Q: What does r²SCAN+U and HSE06 give for NiIrSbO6 (P42nm)?
A: The maximum e33 over all directions is 0.14 C/m², the highest longitudinal piezoelectric charge constant d is 0.6 pC/N, the maximum shear piezoelectric charge constant is 1.4 pC/N, the absolute value of the hydrostatic piezoelectric modulus dh is 0.0 pC/N, the largest longitudinal open-circuit electric field per unit uniaxial stress is 4.3 mV m/N and the max. thickness-mode k² is 0.0 %.

Q: What does r²SCAN+rVV10 and r²SCAN give for 3R-MoSeS (R3m)?
A: The maximum e33 over all directions is 0.54 C/m², the highest longitudinal piezoelectric charge constant d is 4.2 pC/N, the maximum shear piezoelectric charge constant is 7.9 pC/N, the absolute value of the hydrostatic piezoelectric modulus dh is 3.9 pC/N, the largest longitudinal open-circuit electric field per unit uniaxial stress is 70.7 mV m/N and the max. thickness-mode k² is 1.3 %.

Q: What does DFT-r2SCAN give for monoclinic Bi10Mo3O24 (C2)?
A: The maximum e33 over all directions is 0.41 C/m², the highest longitudinal piezoelectric charge constant d is 3.9 pC/N, the maximum shear piezoelectric charge constant is 8.9 pC/N, the absolute value of the hydrostatic piezoelectric modulus dh is 3.6 pC/N, the largest longitudinal open-circuit electric field per unit uniaxial stress is 13.8 mV m/N and the max. thickness-mode k² is 0.6 %.

Q: What does r²SCAN+rVV10 and r²SCAN give for monoclinic ordered Mg0.5Cd0.5Te (Pm)?
A: The maximum e33 over all directions is 0.05 C/m², the highest longitudinal piezoelectric charge constant d is 2.0 pC/N, the maximum shear piezoelectric charge constant is 4.5 pC/N, the absolute value of the hydrostatic piezoelectric modulus dh is 0.9 pC/N, the largest longitudinal open-circuit electric field per unit uniaxial stress is 30.0 mV m/N and the max. thickness-mode k² is 0.1 %.

Task: estimate the DFT-r2SCAN result for orthorhombic AsFeP (Pmn21).
Answer: maximum e33 over all directions 0.22 C/m², highest longitudinal piezoelectric charge constant d 1.0 pC/N, maximum shear piezoelectric charge constant 1.9 pC/N, absolute value of the hydrostatic piezoelectric modulus dh 0.7 pC/N, largest longitudinal open-circuit electric field per unit uniaxial stress 3.0 mV m/N and max. thickness-mode k² 0.1 %

Q: What does DFT-r2SCAN give for orthorhombic AlIn2N3 (Cmc21)?
A: The maximum e33 over all directions is 1.38 C/m², the highest longitudinal piezoelectric charge constant d is 7.4 pC/N, the maximum shear piezoelectric charge constant is 9.5 pC/N, the absolute value of the hydrostatic piezoelectric modulus dh is 0.8 pC/N, the largest longitudinal open-circuit electric field per unit uniaxial stress is 60.7 mV m/N and the max. thickness-mode k² is 6.0 %.

Task: estimate the DFT-r2SCAN result for orthorhombic BO2SeY (Cmc21).
Answer: maximum e33 over all directions 0.15 C/m², highest longitudinal piezoelectric charge constant d 0.8 pC/N, maximum shear piezoelectric charge constant 1.0 pC/N, absolute value of the hydrostatic piezoelectric modulus dh 0.7 pC/N, largest longitudinal open-circuit electric field per unit uniaxial stress 8.4 mV m/N and max. thickness-mode k² 0.1 %

Q: What does DFT-r2SCAN give for cubic Mg4N12P6Te (I-43m)?
A: The maximum e33 over all directions is 0.40 C/m², the highest longitudinal piezoelectric charge constant d is 2.2 pC/N, the maximum shear piezoelectric charge constant is 3.8 pC/N, the absolute value of the hydrostatic piezoelectric modulus dh is 0.0 pC/N, the largest longitudinal open-circuit electric field per unit uniaxial stress is 31.3 mV m/N and the max. thickness-mode k² is 0.9 %.

Q: What does r²SCAN+rVV10 and r²SCAN give for monoclinic stannous phosphite (Cc)?
A: The maximum e33 over all directions is 0.69 C/m², the highest longitudinal piezoelectric charge constant d is 25.3 pC/N, the maximum shear piezoelectric charge constant is 22.5 pC/N, the absolute value of the hydrostatic piezoelectric modulus dh is 30.0 pC/N, the largest longitudinal open-circuit electric field per unit uniaxial stress is 241 mV m/N and the max. thickness-mode k² is 16.9 %.

Task: estimate the DFT-r2SCAN result for Zn2OSe (I-42d).
Answer: maximum e33 over all directions 0.37 C/m², highest longitudinal piezoelectric charge constant d 3.5 pC/N, maximum shear piezoelectric charge constant 6.3 pC/N, absolute value of the hydrostatic piezoelectric modulus dh 0.0 pC/N, largest longitudinal open-circuit electric field per unit uniaxial stress 35.0 mV m/N and max. thickness-mode k² 0.8 %

Task: estimate the r²SCAN+rVV10 and r²SCAN result for trigonal ordered MoTe0.5S1.5 (P3m1).
Answer: maximum e33 over all directions 0.28 C/m², highest longitudinal piezoelectric charge constant d 5.6 pC/N, maximum shear piezoelectric charge constant 4.5 pC/N, absolute value of the hydrostatic piezoelectric modulus dh 5.4 pC/N, largest longitudinal open-circuit electric field per unit uniaxial stress 90.7 mV m/N and max. thickness-mode k² 2.5 %

Q: What does r²SCAN+rVV10 and r²SCAN give for monoclinic Ag2S2SeTe (Cc)?
A: The maximum e33 over all directions is 1.09 C/m², the absolute value of the hydrostatic piezoelectric modulus dh is 54.3 pC/N, the largest longitudinal open-circuit electric field per unit uniaxial stress is 398 mV m/N, the max. thickness-mode k² is 32.4 %, the largest thickness-shear coupling k² is 22.3 % and the largest effective transverse piezoelectric coefficient of a clamped film is 0.73 C/m².

Task: estimate the DFT-r2SCAN result for Ba3Ga3TaSi2O14 (P321).
Answer: maximum e33 over all directions 0.47 C/m², highest longitudinal piezoelectric charge constant d 5.4 pC/N, maximum shear piezoelectric charge constant 10.9 pC/N, absolute value of the hydrostatic piezoelectric modulus dh 0.0 pC/N, largest longitudinal open-circuit electric field per unit uniaxial stress 51.1 mV m/N and max. thickness-mode k² 1.4 %

Task: estimate the DFT-r2SCAN result for orthorhombic HgMg2S3 (Fdd2).
Answer: maximum e33 over all directions 0.42 C/m², highest longitudinal piezoelectric charge constant d 7.5 pC/N, maximum shear piezoelectric charge constant 13.2 pC/N, absolute value of the hydrostatic piezoelectric modulus dh 0.0 pC/N, largest longitudinal open-circuit electric field per unit uniaxial stress 86.0 mV m/N and max. thickness-mode k² 2.1 %

Task: estimate the r²SCAN+rVV10 and r²SCAN result for C2H3InO5 (I-42d).
Answer: maximum e33 over all directions 0.11 C/m², absolute value of the hydrostatic piezoelectric modulus dh 0.0 pC/N, max. thickness-mode k² 0.4 %, largest thickness-shear coupling k² 3.5 %, largest effective transverse piezoelectric coefficient of a clamped film 0.21 C/m² and largest piezoelectric energy harvesting (PEH) figure of merit 0.88 GPa

Q: What does DFT-r2SCAN give for BaCO3 (R3m)?
A: The maximum e33 over all directions is 0.60 C/m², the highest longitudinal piezoelectric charge constant d is 23.7 pC/N, the maximum shear piezoelectric charge constant is 21.6 pC/N, the absolute value of the hydrostatic piezoelectric modulus dh is 16.7 pC/N, the largest longitudinal open-circuit electric field per unit uniaxial stress is 336 mV m/N and the max. thickness-mode k² is 14.8 %.

Task: estimate the DFT-r2SCAN result for trigonal B2BiHO5 (P31).
Answer: maximum e33 over all directions 2.72 C/m², highest longitudinal piezoelectric charge constant d 17.0 pC/N, maximum shear piezoelectric charge constant 22.0 pC/N, absolute value of the hydrostatic piezoelectric modulus dh 19.9 pC/N, largest longitudinal open-circuit electric field per unit uniaxial stress 78.3 mV m/N and max. thickness-mode k² 22.9 %

Task: estimate the r²SCAN+rVV10 and r²SCAN result for orthorhombic STe (P212121).
Answer: maximum e33 over all directions 0.01 C/m², absolute value of the hydrostatic piezoelectric modulus dh 0.0 pC/N, max. thickness-mode k² 0.0 %, largest thickness-shear coupling k² 1.7 %, largest effective transverse piezoelectric coefficient of a clamped film 0.12 C/m² and largest piezoelectric energy harvesting (PEH) figure of merit 0.11 GPa

Q: What does DFT-r2SCAN give for MgAu2(SO4)4 (Fdd2)?
A: The maximum e33 over all directions is 0.13 C/m², the highest longitudinal piezoelectric charge constant d is 2.6 pC/N, the maximum shear piezoelectric charge constant is 4.2 pC/N, the absolute value of the hydrostatic piezoelectric modulus dh is 0.2 pC/N, the largest longitudinal open-circuit electric field per unit uniaxial stress is 44.8 mV m/N and the max. thickness-mode k² is 0.3 %.

Q: What does DFT-r2SCAN give for cubic Al2RuTi (F-43m)?
A: The maximum e33 over all directions is 0.38 C/m², the highest longitudinal piezoelectric charge constant d is 1.5 pC/N, the maximum shear piezoelectric charge constant is 2.6 pC/N, the absolute value of the hydrostatic piezoelectric modulus dh is 0.0 pC/N, the largest longitudinal open-circuit electric field per unit uniaxial stress is 3.1 mV m/N and the max. thickness-mode k² is 0.1 %.

Task: estimate the DFT-r2SCAN result for monoclinic AlAs3O9 (Cc).
Answer: maximum e33 over all directions 0.18 C/m², highest longitudinal piezoelectric charge constant d 1.9 pC/N, maximum shear piezoelectric charge constant 3.4 pC/N, absolute value of the hydrostatic piezoelectric modulus dh 0.3 pC/N, largest longitudinal open-circuit electric field per unit uniaxial stress 30.2 mV m/N and max. thickness-mode k² 0.4 %

Q: What does DFT-r2SCAN give for Ca2LaTaO6 (Pc)?
A: The maximum e33 over all directions is 0.57 C/m², the highest longitudinal piezoelectric charge constant d is 6.5 pC/N, the maximum shear piezoelectric charge constant is 9.7 pC/N, the absolute value of the hydrostatic piezoelectric modulus dh is 1.2 pC/N, the largest longitudinal open-circuit electric field per unit uniaxial stress is 20.2 mV m/N and the max. thickness-mode k² is 0.5 %.

Task: estimate the DFT-r2SCAN result for tetragonal Bi2Ni4Sb2Zr3 (I-42m).
Answer: maximum e33 over all directions 0.11 C/m², highest longitudinal piezoelectric charge constant d 0.9 pC/N, maximum shear piezoelectric charge constant 1.8 pC/N, absolute value of the hydrostatic piezoelectric modulus dh 0.0 pC/N, largest longitudinal open-circuit electric field per unit uniaxial stress 4.5 mV m/N and max. thickness-mode k² 0.0 %

Task: estimate the DFT-r2SCAN result for orthorhombic Ba3O7Ti2 (Fmm2).
Answer: maximum e33 over all directions 4.78 C/m², highest longitudinal piezoelectric charge constant d 62.6 pC/N, maximum shear piezoelectric charge constant 135 pC/N, absolute value of the hydrostatic piezoelectric modulus dh 25.7 pC/N, largest longitudinal open-circuit electric field per unit uniaxial stress 93.7 mV m/N and max. thickness-mode k² 33.1 %